Simulation summary

Calculations on SrCaSeS (#160) with the study of doping limits (r2SCAN+rVV10, against HSE06's band edges) yield a p-type Fermi-level pinning energy above the valence-band maximum of -0.47 eV, a depth of the n-type pinning level below the bottom of the conduction band of -1.34 eV and a higher of the two doping limits, each measured into the gap from its band edge of -0.47 eV.